DFT results

Within DFT-r2SCAN, LaFeIrSi2 in I-4m2 is found to have a distance to the convex hull of 31 meV atom⁻¹, a cohesive energy of the solid of 5.81 eV/atom, a DOS(E<sub>F</sub>) of 0.59 per eV per atom, a bare Sommerfeld coefficient of 7.00 mJ/(mol K²), a volumetric mass density of 8.53 g/cm3 and a formation energy with SOC of -0.795 eV/atom. orthorhombic YSi<sub>3</sub> in Cmcm, No. 63 was studied in DFT-r2SCAN, where its distance to the convex hull equals 142 meV atom⁻¹, its cohesive energy of the solid equals 4.87 eV/atom, its DOS(E<sub>F</sub>) equals 0.30 per eV per atom, its bare Sommerfeld coefficient equals 2.88 mJ/(mol K²) and its volumetric mass density equals 3.78 g/cm3. Within DFT-r2SCAN, orthorhombic ordered Hf<sub>1.5</sub>Zr<sub>0.5</sub>Ni in Fmm2, No. 42 is found to have a distance to the convex hull of 26 meV atom⁻¹, a cohesive energy of the solid of 6.00 eV/atom, a DOS(E<sub>F</sub>) of 0.74 per eV per atom, a bare Sommerfeld coefficient of 5.19 mJ/(mol K²), a volumetric mass density of 11.53 g/cm3 and a formation energy with SOC of -0.322 eV/atom. tetragonal MnFe<sub>2</sub>Pt in I4/mmm, No. 139 was studied in DFT-r2SCAN, where its distance to the convex hull equals 157 meV atom⁻¹, its cohesive energy of the solid equals 4.78 eV/atom, its DOS(E<sub>F</sub>) equals 0.62 per eV per atom, its bare Sommerfeld coefficient equals 5.80 mJ/(mol K²), its volumetric mass density equals 11.27 g/cm3 and its formation energy with SOC equals -0.220 eV/atom. Within DFT-r2SCAN, orthorhombic Ba<sub>2</sub>AgSi<sub>3</sub> in Fmmm, No. 69 is found to have a distance to the convex hull of 0.0 meV atom⁻¹, a cohesive energy of the solid of 4.01 eV/atom, a DOS(E<sub>F</sub>) of 0.17 per eV per atom, a bare Sommerfeld coefficient of 2.40 mJ/(mol K²) and a volumetric mass density of 4.84 g/cm3. Within DFT-r2SCAN, Co3Ga2Ge in Cmmm is found to have a distance to the convex hull of 56 meV atom⁻¹, a cohesive energy of the solid of 4.06 eV/atom, a DOS(E<sub>F</sub>) of 0.34 per eV per atom, a bare Sommerfeld coefficient of 4.74 mJ/(mol K²) and a volumetric mass density of 9.20 g/cm3. Within DFT-r2SCAN, orthorhombic Ca<sub>3</sub>Pd<sub>3</sub>Tl<sub>2</sub>Pb in Amm2, No. 38 is found to have a distance to the convex hull of 3 meV atom⁻¹, a cohesive energy of the solid of 3.48 eV/atom, a DOS(E<sub>F</sub>) of 0.41 per eV per atom, a bare Sommerfeld coefficient of 8.73 mJ/(mol K²), a volumetric mass density of 8.40 g/cm3 and a formation energy with SOC of -0.655 eV/atom. monoclinic La<sub>3</sub>Ni<sub>2</sub> in C2/m, No. 12 was studied in DFT-r2SCAN, where its distance to the convex hull equals 5 meV atom⁻¹, its cohesive energy of the solid equals 4.45 eV/atom, its DOS(E<sub>F</sub>) equals 0.79 per eV per atom, its bare Sommerfeld coefficient equals 9.35 mJ/(mol K²) and its volumetric mass density equals 6.81 g/cm3. Within DFT-r2SCAN, orthorhombic LaZn<sub>4</sub>Ga<sub>2</sub> in Cmmm, No. 65 is found to have a distance to the convex hull of 57 meV atom⁻¹, a cohesive energy of the solid of 2.59 eV/atom, a DOS(E<sub>F</sub>) of 0.30 per eV per atom, a bare Sommerfeld coefficient of 4.97 mJ/(mol K²) and a volumetric mass density of 7.12 g/cm3. Within DFT-r2SCAN, ErCo3B2 in P6/mmm is found to have a distance to the convex hull of 13 meV atom⁻¹, a DOS(E<sub>F</sub>) of 0.34 per eV per atom, a bare Sommerfeld coefficient of 4.80 mJ/(mol K²), a volumetric mass density of 9.59 g/cm3 and a net magnetic moment excluding 4f moments of 0.27 μB per formula unit. MgPdGa4 in Cmcm was studied in DFT-r2SCAN, where its distance to the convex hull equals 37 meV atom⁻¹, its cohesive energy of the solid equals 3.14 eV/atom, its DOS(E<sub>F</sub>) equals 0.29 per eV per atom, its bare Sommerfeld coefficient equals 4.08 mJ/(mol K²) and its volumetric mass density equals 6.50 g/cm3. tetragonal Mn<sub>3</sub>FeCo<sub>4</sub> in P4/mmm, No. 123 was studied in DFT-r2SCAN, where its distance to the convex hull equals 48 meV atom⁻¹, its cohesive energy of the solid equals 4.31 eV/atom, its DOS(E<sub>F</sub>) equals 0.64 per eV per atom, its bare Sommerfeld coefficient equals 12.00 mJ/(mol K²) and its volumetric mass density equals 8.25 g/cm3. Within DFT-r2SCAN, orthorhombic HfCu<sub>2</sub>Zn<sub>5</sub> in Immm, No. 71 is found to have a distance to the convex hull of 56 meV atom⁻¹, a cohesive energy of the solid of 2.82 eV/atom, a DOS(E<sub>F</sub>) of 0.27 per eV per atom, a bare Sommerfeld coefficient of 5.12 mJ/(mol K²), a volumetric mass density of 9.16 g/cm3 and a formation energy with SOC of -0.134 eV/atom. orthorhombic LaPdSn<sub>3</sub> in Pmn2<sub>1</sub>, No. 31 was studied in DFT-r2SCAN, where its distance to the convex hull equals 40 meV atom⁻¹, its cohesive energy of the solid equals 4.22 eV/atom, its DOS(E<sub>F</sub>) equals 0.25 per eV per atom, its bare Sommerfeld coefficient equals 2.95 mJ/(mol K²), its volumetric mass density equals 7.70 g/cm3 and its formation energy with SOC equals -0.658 eV/atom. orthorhombic Sc<sub>6</sub>Co<sub>2</sub>Ru in Immm, No. 71 was studied in DFT-r2SCAN, where its distance to the convex hull equals 56 meV atom⁻¹, its cohesive energy of the solid equals 4.68 eV/atom, its DOS(E<sub>F</sub>) equals 0.57 per eV per atom, its bare Sommerfeld coefficient equals 11.97 mJ/(mol K²) and its volumetric mass density equals 4.80 g/cm3. Within r2SCAN+rVV10, monoclinic Ba<sub>6</sub>Pt<sub>2</sub>NBr<sub>3</sub> in C2/m, No. 12 is found to have a distance to the convex hull of 31 meV atom⁻¹, a cohesive energy of the solid of 4.34 eV/atom, a DOS(E<sub>F</sub>) of 0.44 per eV per atom, a bare Sommerfeld coefficient of 12.5 mJ/(mol K²), a volumetric mass density of 6.16 g/cm3 and a formation energy with SOC of -1.408 eV/atom. Within r2SCAN+rVV10, tetragonal La<sub>4</sub>ZrP<sub>5</sub> in I4, No. 79 is found to have a distance to the convex hull of 61 meV atom⁻¹, a cohesive energy of the solid of 5.77 eV/atom, a DOS(E<sub>F</sub>) of 0.23 per eV per atom, a bare Sommerfeld coefficient of 5.4 mJ/(mol K²) and a volumetric mass density of 5.23 g/cm3. monoclinic Ta<sub>2</sub>V<sub>4</sub>Ga<sub>3</sub>C<sub>3</sub> in C2/c, No. 15 was studied in DFT-r2SCAN, where its distance to the convex hull equals 0.0 meV atom⁻¹, its cohesive energy of the solid equals 6.08 eV/atom, its DOS(E<sub>F</sub>) equals 0.55 per eV per atom, its bare Sommerfeld coefficient equals 15.5 mJ/(mol K²), its volumetric mass density equals 8.97 g/cm3 and its formation energy with SOC equals -0.584 eV/atom. Within DFT-r2SCAN, tetragonal Ca<sub>2</sub>MgPt<sub>7</sub>P<sub>3</sub> in I-4m2, No. 119 is found to have a distance to the convex hull of 0.0 meV atom⁻¹, a cohesive energy of the solid of 5.32 eV/atom, a DOS(E<sub>F</sub>) of 0.27 per eV per atom, a bare Sommerfeld coefficient of 8.5 mJ/(mol K²), a volumetric mass density of 11.88 g/cm3 and a formation energy with SOC of -0.996 eV/atom. Within r2SCAN+rVV10, Ba2AuHfTe5 in Cmc21 is found to have a distance to the convex hull of 57 meV atom⁻¹, a cohesive energy of the solid of 4.28 eV/atom, a DOS(E<sub>F</sub>) of 0.27 per eV per atom, a bare Sommerfeld coefficient of 5.76 mJ/(mol K²), a volumetric mass density of 7.07 g/cm3 and a formation energy with SOC of -1.225 eV/atom. CeNiSn3 in Cmmm was studied in DFT-r2SCAN, where its distance to the convex hull equals 0.0 meV atom⁻¹, its cohesive energy of the solid equals 4.21 eV/atom, its DOS(E<sub>F</sub>) equals 0.35 per eV per atom, its bare Sommerfeld coefficient equals 4.15 mJ/(mol K²), its volumetric mass density equals 7.67 g/cm3 and its formation energy with SOC equals -0.531 eV/atom. Y2Ga3Al in Cm was studied in DFT-r2SCAN, where its distance to the convex hull equals 49 meV atom⁻¹, its cohesive energy of the solid equals 4.07 eV/atom, its DOS(E<sub>F</sub>) equals 0.50 per eV per atom, its bare Sommerfeld coefficient equals 7.08 mJ/(mol K²) and its volumetric mass density equals 5.64 g/cm3. rhombohedral BaMg<sub>2</sub>Zn<sub>9</sub> in R-3m, No. 166 was studied in DFT-r2SCAN, where its distance to the convex hull equals 57 meV atom⁻¹, its cohesive energy of the solid equals 1.72 eV/atom, its DOS(E<sub>F</sub>) equals 0.26 per eV per atom, its bare Sommerfeld coefficient equals 7.2 mJ/(mol K²) and its volumetric mass density equals 6.04 g/cm3. rhombohedral Au<sub>2</sub>BiSb<sub>3</sub> in R-3, No. 148 was studied in r2SCAN+rVV10, where its distance to the convex hull equals 9 meV atom⁻¹, its cohesive energy of the solid equals 3.13 eV/atom, its DOS(E<sub>F</sub>) equals 0.39 per eV per atom, its bare Sommerfeld coefficient equals 5.58 mJ/(mol K²), its volumetric mass density equals 10.42 g/cm3 and its formation energy with SOC equals -0.038 eV/atom.